| formula | space group | functional | result |
|---|---|---|---|
| K2RuONBr5 | Pnma | r²SCAN+rVV10 | B/G 2.34; longitudinal wave velocity 2.72 km s⁻¹; transverse speed of sound 1.42 km s⁻¹; average sound velocity 1.58 km s⁻¹; Debye temperature (Θ_D) 158 K; minimum lattice thermal conductivity 0.35 W m-1 K-1 |
| orthorhombic Ba2GaSnSe5 | No. 36 | r²SCAN+rVV10 | average QTAIM charge of Ba 1.45 e; average QTAIM charge of Ga 1.02 e; average QTAIM charge of Sn 1.12 e; average QTAIM charge of Se -1.01 e |